formula & space group & functional & remark & result \\
\hline
Y(ClO$_{4}$)$_{3}$ & P6$_{3}$/m & r2SCAN shifted to the HSE06 gap & - & refractive index in the long-wavelength limit 1.64; electronic part of the relative permittivity (ε$_{el}$) 2.68; refractive index at 589 nm 1.65; optical birefringence (λ → ∞) 0.004; birefringence at a wavelength of 589 nm 0.003; Abbe no. 65 \\
Ba$_{2}$SrAl$_{2}$N$_{4}$ & P$\bar{1}$ & r2SCAN & - & magnetization M 0.00 Bohr magnetons per atom \\
Mn$_{3}$Si & Pm$\bar{3}$n & HISS & doubtful & lowest q = 0 optical phonon frequency ν$_{opt}$ (minus sign if imaginary) 72.77 cm-1 \\
Cs$_{2}$KCuCl$_{6}$ & Fm$\bar{3}$m & r2SCAN+rVV10 & - & E_above_hull 21 meV atom⁻¹; cohesive energy (E$_{coh}$) 3.13 eV atom⁻¹; crystal density 3.30 g cm⁻³ \\